DFT results

According to r2SCAN+rVV10, C4H13N3NiO6V2 (space group P-1) has a single-layer total magnetization of 2 μB per formula unit, a single-layer thickness (outermost atoms, center to center) of 10.07 Å, an interlayer distance in the bulk crystal of 9.50 Å and a d_min (interlayer, atom to atom) of 2.03 Å.
At the r2SCAN+U+rVV10 level, Mn3FeO8 (manganese iron oxide) (space group R-3m, No. 166) shows a single-layer total magnetization of 11 μB per formula unit, a single-layer thickness (outermost atoms, center to center) of 1.91 Å, a single-layer strain on separation from the parent crystal of -0.2 %, an interlayer distance in the bulk crystal of 4.41 Å and a d_min (interlayer, atom to atom) of 3.01 Å.